DFT results

| compound | symmetry | method | result |
|---|---|---|---|
| rhombohedral bismuth(III) telluride | R-3m | r2SCAN+rVV10 and r2SCAN | strongest infrared line 65 cm-1; strongest infrared line's intensity 2074 km/mol; total infrared intensity 2396 km/mol; highest polar longitudinal frequency 144 cm-1 |
| La2Cu6P3 | P-62m | BEEF-vdW | density of states within about 0.4 eV of the Fermi level 0.419 states/eV per atom |